* NaCoMnCl6 (space group C2/c): r2SCAN+U hole mass (along a) 5.5 m_e, hole mass (along b) 16 m_e
* CsEuCr2O8 (space group P-3m1): r²SCAN energy above hull 0.0 meV/atom, cohesive energy 4.97 eV/atom, density 3.53 g/cm³
* wurtzite BeTe (space group P63mc), interstitial Te: r2SCAN with HSE06 band edges transition level above valence band (+2/+1) 0.10 eV, transition level below conduction band (+2/+1) 2.82 eV, transition level above valence band (+1/0) 0.26 eV, transition level below conduction band (+1/0) 2.66 eV, transition level above valence band (0/-2) 2.31 eV, transition level below conduction band (0/-2) 0.60 eV
* B2 LaMg: r²SCAN density 4.30 g/cm³, energy above competing phases -6 meV/atom, cohesive energy 2.95 eV/atom
* TmS (space group Fm-3m): r²SCAN bulk modulus 112 GPa
* (Lu₀.₉Bi₀.₁)₂Sn₂O₇ (space group Fd-3m, no. 227), random alloy: HSE06 theoretical band gap with spin-orbit coupling 4.37 eV
* Pb₂MgSnS₄ (space group R-3m, no. 166): PBEsol (remark: without LO-TO splitting) top optical phonon 275 cm-1
* Sr2YCu2AlO7 (space group Ima2): r²SCAN mean phonon frequency (Sr) 136 cm-1, mean phonon frequency (Y) 171 cm-1, mean phonon frequency (Cu) 224 cm-1, mean phonon frequency (Al) 477 cm-1, mean phonon frequency (O) 397 cm-1
* amorphous 41.9Al₂O₃–52.9SiO₂–5.1Y₂O₃ (mol%): r2SCAN+rVV10 (remark: a learned potential made the glass) harmonic heat capacity (500 K) 0.929 J/(g K), harmonic heat capacity (600 K) 0.982 J/(g K)
* MgAg₂Ga₄ (space group Imm2, no. 44): r²SCAN plasma frequency 8.20 eV, rms Fermi velocity 11.8 ×10⁵ m/s, resistivity times mean free path 8.95 ×10⁻¹⁶ Ω m², lowest plasma frequency 6.80 eV, highest plasma frequency 9.01 eV, resistivity times mean free path along best axis 7.67 ×10⁻¹⁶ Ω m²
* SrMgSnSe₄ (space group Fdd2, no. 43): HSE06+D3 theoretical band gap 2.9 eV; vs experimental value: SrMgSnSe4 (orthorhombic): band gap = 1.8 eV
* Cd₂Al₆Te₁₁ (space group C2, no. 5): derived from HSE06, and from the study of doping limits (r2SCAN+rVV10, against HSE06's band edges) span between the two doping limits 0.98 eV
* C₁₆H₁₆O₇ (space group Fdd2, no. 43): r2SCAN+rVV10 energy of formation -0.3 eV/atom
* NaI (110) [Fm-3m] on top of Ba₃V₂O₈ (01-12) [R-3m]: r2SCAN+rVV10 work of separation 0.562 J/m², shortest distance across 2.21 Å, interface dipole 0.680 eV
* V₂CrCo₃ (space group Cmmm, no. 65): r²SCAN (remark: metallic, and in good metals electrons carry most of the heat) bulk over shear modulus 2.18, longitudinal sound speed 6.46 km/s, transverse sound speed 3.45 km/s, mean sound speed 3.85 km/s, Debye temperature 502 K, minimum lattice thermal conductivity 1.4 W/(m K)
* SrMg₈Pd₄ (space group I4/mmm, no. 139): r²SCAN colour CIELAB (L*) 90, colour CIELAB (a*) -2, colour CIELAB (b*) 12, colour CIELAB (C*) 12
* Hg2Zn5Se7 (space group I-4m2): MACE-MPA-0+D3(BJ) (machine-learned potential) volume 25 Å³/atom
* TiOsGe (space group Ima2): r²SCAN mean Bader basin volume (Ti) 9.8 Å³, mean Bader basin volume (Os) 19.6 Å³, mean Bader basin volume (Ge) 15.5 Å³
* KTl₂Rh₃F₁₂ (space group R-3m, no. 166): r2SCAN shifted to the HSE06 gap onset of direct absorption at 1 per μm 3.41 eV, theoretical onset above band gap 0.19 eV, onset of direct absorption at 10 per μm 3.81 eV, direct absorption at 589 nm 0.00 per μm, efficiency of an ideal solar cell 0.5 μm thick by direct absorption 1.7 %
* TlScCdF₆ (space group P312, no. 149): r2SCANh volume 18 Å³/atom
* Sc₃In₂Te₆ (space group C2/m, no. 12): r2SCAN+rVV10 resistivity times mean free path along worst axis 61.3 ×10⁻¹⁶ Ω m²
* Pb₄La₂O₇ (space group P-1, no. 2), wavelength: 589: HSE06 with independent particles, at long wavelengths long-wave refractive index by independent particles on HSE06's bands 2.08, long-wave birefringence by independent particles on HSE06's bands 0.064
* Al₃P₂As (space group I-4m2, no. 119), 2 GPa: r²SCAN theoretical smallest direct gap 2.191 eV
* Ti₂NbC (space group C2/m, no. 12), (010)-oriented surface, 10.6 Å slab: PBEsol work function 3.4 eV
* YPd₇Cu₅ (space group Imm2, no. 44): r²SCAN reflectance (450 nm) 54 %, reflectance (550 nm) 56 %, reflectance (633 nm) 58 %, reflectance (650 nm) 59 %
* BaMg₃Zn₂ (space group C2/m, no. 12): r²SCAN width of hyperbolic range 0.00 eV, mean interband ε2 from 800 to 2500 nm 40
* Hf3Si2 on diamond(111): r2SCAN with HSE06 band edges (remark: this method failed its lab check) electron barrier 4.03 eV, hole barrier 1.27 eV
* film of YPt₂ on GaN (000-1): r²SCAN interface energy 1.43 J/m²
* Zr₂Ir₃Sn₂ (space group R3m, no. 160): r²SCAN magnetisation 0.086 T, spin polarisation at Fermi level 86 %
* Bi₂FeO(SeO₃)₂Cl₃ (space group P2₁/m, no. 11): r2SCAN+U+rVV10 net moment 0.0 μB/atom
* potassium tetraborate (space group P-1, no. 2): MS2 energy of formation -2.4 eV/atom; vs experimental value: K2B4O7 (phase not stated): formation enthalpy = -796.9 kcal/mol, or -2.658 eV/atom (polycrystal, 298 K, solution calorimetry)
* ErInSnCl6 (space group P312): r2SCAN+rVV10 electron density of states mass 2.7 m_e, effective density of conduction states at 300 K 1.1e+20 per cm³, distance to the next conduction band 0.12 eV, hole mass 1.6 m_e, hole density of states mass 1.8 m_e, effective density of valence states at 300 K 6.2e+19 per cm³